When Ba2IrZn2 (C2/m) is calculated with r2SCAN, the calculated E<sub>g</sub> (with SOC) is 0.00 eV.
We ran r2SCAN+rVV10 on Na2SrI2Br2 (C2/m) and found that its magnitude of C<sub>Q</sub>(Sr) is 22.7 MHz, its highest NQR transition frequency for Sr is 3.72 MHz, its principal EFG component V<sub>zz</sub> at the I site is 11.6 ×10²¹ V/m², its quadrupole asymmetry parameter for iodine is 0.15, its magnitude of C<sub>Q</sub>(I) is 192 MHz and its highest NQR transition frequency for I is 57.4 MHz.
When negative charge carriers (e⁻) in chalcopyrite CdSb<sub>2</sub>Sn is calculated with r2SCAN + SOC (remark: The undoped crystal's own electrons and holes change the coefficient by 10 μV/K or more up to 10¹⁸ per cm³ at 300 K, up to 10¹⁹ at 600 K and up to 10¹⁹ at 900 K, and the second set's often at heavier doping and lower temperature too. Those values hang on the gap, and on giving electrons and holes the same relaxation time. r2SCAN usually makes a gap too narrow), the thermopower at 900 K for a doping level of 1e+18 cm⁻³ is -122 μV K⁻¹, the thermopower at 900 K for a doping level of 1e+19 cm⁻³ is -180 μV K⁻¹ and the thermopower at 900 K for a doping level of 1e+20 cm⁻³ is -187 μV K⁻¹.
When a (11-20)-oriented surface of CdMg<sub>2</sub>Se<sub>4</sub>Zn (P3m1) (slab thickness = 6.3 Å) is calculated with r2SCAN+D3(BJ)-ATM, the surface electron affinity is 3.40 eV.
When the (010) surface of Ga2Al2NP3 (Cm) (5.5 Å film) is calculated with r2SCAN+SOC, the surface IP is 5.50 eV.
We ran r2SCAN on CoNiY (P-6m2) and found that its net spin moment is 0.00 μ_B/atom.
We ran PET-OMat-S (machine-learned potential) on CdCu<sub>4</sub>Pb<sub>2</sub>Te<sub>8</sub>Zn (Amm2) and found that its average volume per atom is 31.0 Å3/atom.
When In replacing Cd (In<sub>Cd</sub>) in ordered Hg<sub>0.5</sub>Cd<sub>0.5</sub>S (Pna2<sub>1</sub>) is calculated with HSE06, the trap level E<sub>t</sub> − E<sub>v</sub> (0/+1) is 1.32 eV and the trap depth E<sub>c</sub> − E<sub>t</sub> (0/+1) is 0.00 eV.
When Ba<sub>2</sub>InIrO<sub>6</sub> (C2/m) is calculated with r2SCAN, the net spin moment is 0.20 μ_B/atom.
When HfP<sub>2</sub>Rh<sub>2</sub> (P-3m1) is calculated with r2SCAN, the mean Bader effective charge Q<sub>B</sub> of Hf is 1.81 e, the mean Bader effective charge Q<sub>B</sub> of Rh is -0.25 e and the mean Bader effective charge Q<sub>B</sub> of P is -0.65 e.
We ran HSE06 on NaSnClF2 (P21/m) and found that its calculated minimum direct band gap is 4.71 eV, its calculated E<sub>g</sub> (with SOC) is 4.47 eV and its calculated direct band gap with SOC is 4.67 eV.
We ran r2SCAN on Al<sub>2</sub>Ba<sub>3</sub>In<sub>2</sub> (C2/m) and found that its ε′(633 nm) is 0.22 and its imaginary part of the dielectric constant at a wavelength of 633 nm is 12.